Calculations on orthorhombic Sr₂PtAgAl₄ in Amm2, no. 38 with DFT-r2SCAN yield a resistivity times mean free path along worst axis of 20.5 ×10⁻¹⁶ Ω m².
With DFT-r2SCAN, we obtain for monoclinic Hf₃Zn₂CdGa₆ in C2/m, no. 12 a density of 9.872 g/cm³, a mean distance to the nearest neighbour of 2.830 Å, a lattice constant a of 9.844 Å, a lattice constant b of 5.817 Å, a lattice constant c of 7.036 Å and a β of the conventional cell of 91.77 °.
Calculations on Sc4GaSnN2 in P-6m2 with DFT-r2SCAN yield a reflectance (450 nm) of 43 %, a reflectance (550 nm) of 51 %, a reflectance (633 nm) of 54 % and a reflectance (650 nm) of 54 %.
With DFT-HSE06, we obtain for rhombohedral CaBiO₃ in R3̄, no. 148 a theoretical smallest direct gap of 2.144 eV and a median energy of the optical transitions of 6.326 eV.
With DFT-r2SCAN, we obtain for monoclinic MgGa₂S₄ in C2/c, no. 15 an electron density of states mass of 0.29 m_e, an effective density of conduction states at 300 K of 4e+18 per cm³, a distance to the next conduction band of 0.40 eV, a hole mass of 3.3 m_e, a hole density of states mass of 3.5 m_e and an effective density of valence states at 300 K of 1.6e+20 per cm³.
With DFT-r2SCAN, we obtain for hexagonal TaRu₃ in P6̄m2, no. 187 a highest phonon frequency of 250 cm-1, a mean phonon frequency of 164 cm-1, a Debye temperature of the mean phonon frequency of 315 K, a widest phonon gap of 0 cm-1, a zero point energy of 30.6 meV/atom and an isochoric specific heat at 298 K of 0.195 J/(g K).
Calculations on rhombohedral WRu₃Si₄ in R3, no. 146 with optB88-vdW yield an energy of formation of -0.4 eV/atom.
Calculations on NpI3Cl in Cmcm with r²SCAN+rVV10 yield a band centre from the valence band top (filled shells, Cl 3p) of -2.61 eV.
Calculations on monoclinic K₃LaY₂Se₆ in C2/m, no. 12 with r²SCAN+rVV10 yield a distance to the next valence band of 0.00 eV.
With r²SCAN with HSE06 band edges, we obtain for antisite Be on the Ge sublattice in tetragonal BeGeN₂ in I4̄2d, no. 122 an emission width at 300 K (electron capture at charge -1) of 0.67 eV.
Calculations on monoclinic Ti₅TaC₆ in C2/m, no. 12 with DFT-r2SCAN yield a plasma frequency of 4.73 eV, a rms Fermi velocity of 6.98 ×10⁵ m/s, a resistivity times mean free path of 15.5 ×10⁻¹⁶ Ω m², a lowest plasma frequency of 4.70 eV, a highest plasma frequency of 4.79 eV and a resistivity times mean free path along best axis of 15.0 ×10⁻¹⁶ Ω m².
With r²SCAN+SOC, we obtain for monoclinic InGa₃P₂Sb₂ in Pm, no. 6 (uniaxial ε_[100] = -4.5%, ε_⊥ = 0) a density of states within about 0.2 eV of the Fermi level of 0.036 states/eV per atom, an energy relative to the unstrained cell of 23.05 meV/atom and a uniaxial stress, positive in tension of -6.674 GPa.
Calculations on hexagonal La₂SiTe in P6₃/mmc, no. 194 with r²SCAN+rVV10 yield a mean Bader charge (La) of 1.58 e, a mean Bader charge (Si) of -1.89 e and a mean Bader charge (Te) of -1.28 e.
Calculations on tetragonal HfSnSb in P4/nmm, no. 129 with DFT-r2SCAN yield a bulk modulus of 96 GPa.
Calculations on hexagonal Nd₃NiGaS₇ in P6₃, no. 173 with DFT-r2SCAN yield an elastic constant (C11) of 106 GPa, an elastic constant (C12) of 32.8 GPa, an elastic constant (C13) of 49.9 GPa, an elastic constant (C33) of 88.3 GPa and an elastic constant (C44) of 37.0 GPa.
With DFT-r2SCAN, we obtain for tetragonal Sc₂CrNi₉ in P4/mmm, no. 123 (+1.5% uniaxial deformation along [001]) a density of states within about 0.4 eV of the Fermi level of 0.823 states/eV per atom, a spin polarisation near the Fermi level of 49.35 % and a largest spin moment on one atom of 2.193 μB.
With DFT-r2SCAN, we obtain for tetragonal NbNiGe in I4/mmm, no. 139 an absorption of a small sphere in water (400 to 700 nm) of 11 μm²/μm³ and an absorption of a small sphere in water (700 to 1350 nm) of 4.2 μm²/μm³.
Calculations on HfZr4Zn3 in P4/mmm with DFT-r2SCAN yield a reflectance (450 nm) of 52 %, a reflectance (550 nm) of 55 %, a reflectance (633 nm) of 56 % and a reflectance (650 nm) of 56 %.
Calculations on Fm-3m Cu(110) on C2/m MgMoO4(010) with r²SCAN+rVV10 yield a shortest distance across of 2.08 Å and an interface dipole of 0.737 eV.
Calculations on BaSrCuGe2Si in Fmmm with DFT-r2SCAN yield a nearest neighbours (Cu–Si) of 2.40 Å, a nearest neighbours (Cu–Ge) of 2.42 Å, a nearest neighbours (Sr–Si) of 3.39 Å and a nearest neighbours (Ba–Cu) of 3.40 Å.
Calculations on orthorhombic SrZnZr₂N₄ in Cmcm, no. 63 with DFT-r2SCAN yield an energy of formation of -1.4 eV/atom.
With r²SCAN + spin-orbit coupling, we obtain for tetragonal CrPd₅S in P4/mmm, no. 123 a magnetic anisotropy constant of 0.82 MJ/m³ and a magnetic anisotropy energy of 0.54 meV per magnetic atom.
Calculations on cubic RuRhP in F4̄3m, no. 216 with DFT-r2SCAN yield a density of 9.317 g/cm³, a mean distance to the nearest neighbour of 2.387 Å, a lattice constant a of 5.512 Å and a mean distance from the Rh site to its 4 nearest neighbours of 2.387 Å.
Calculations on an orthorhombic CaZnSn(001) slab in Pnma, no. 62 (t_film = 4.0 Å) with DFT-PBEsol yield a theoretical smallest direct gap of 0.367 eV.